DFT results

formula & symmetry & functional & result \\
\hline
Li7Cu6O12 & P-1 & r²SCAN & unit cell volume (Z = 1) 254.2 Å³ \\
Pt9Al2Ga & P-3m1 & r²SCAN & unit cell volume (Z = 1) 177.4 Å³ \\
NbTaWMo & Pmmm & PET-MAD-S 1.6 (machine-learned potential) & unit cell volume 67.53 Å³; number of formula units Z 1 \\
HoFe2Ni4Al6 & Immm & GGA-PBE & unit cell volume 358.8 Å³; number of atoms in the cell 26 \\
LuBe2CN & P3m1 & r²SCAN & unit cell volume 47.40 Å³; number of atoms in the cell 5; volume per atom 9.480 Å³ \\
NbAlN2 & I41/amd & GGA-PBEsol & unit cell volume 153.4 Å³; number of formula units Z 4 \\
K2HoYSe4 & P2/m & r2SCAN+rVV10 & unit cell volume 226.6 Å³; number of formula units Z 1 \\
Mg2ZnN2 & I4/mmm & r²SCAN & unit cell volume 118.7 Å³; number of atoms in the cell 10; volume per atom 11.87 Å³ \\